Simulation summary

Compound & Symmetry & Theory & Result \\
\hline
Ni₂MnSnO₆ & R3 & r2SCAN+U & heat capacity at constant volume (50 K) 15 J/(mol K); heat capacity at constant volume (100 K) 60 J/(mol K); heat capacity at constant volume (200 K) 142 J/(mol K); heat capacity at constant volume (298 K) 187 J/(mol K); heat capacity at constant volume (600 K) 230 J/(mol K); heat capacity at constant volume (1000 K) 242 J/(mol K) \\
NbMn₄Ni₁₅ & P4/mmm & r2SCAN meta-GGA & E_hull 9 meV per atom; cohesive energy (E_coh) 4.67 eV per atom; total DOS at the Fermi energy 0.47 per eV per atom; unrenormalised electronic heat capacity coefficient 22.2 mJ/(mol K²); ρ 8.71 g/cm³ \\
LiPuZrS₄ & Imma & r2SCAN meta-GGA & E_hull 33 meV per atom; cohesive energy (E_coh) 5.07 eV per atom; total DOS at the Fermi energy 0.04 per eV per atom; unrenormalised electronic heat capacity coefficient 0.70 mJ/(mol K²); ρ 4.63 g/cm³; formation energy with SOC -1.870 eV per atom \\
CaCrF₄ & I4/mcm & r2SCAN+U & phonon contribution to the entropy (T = 50 K) 7.8 J/(mol K); phonon contribution to the entropy (T = 100 K) 34.8 J/(mol K); phonon contribution to the entropy (T = 200 K) 94.8 J/(mol K); phonon contribution to the entropy (T = 298 K) 142.8 J/(mol K); phonon contribution to the entropy (T = 600 K) 238.8 J/(mol K); phonon contribution to the entropy (T = 1000 K) 313.2 J/(mol K) \\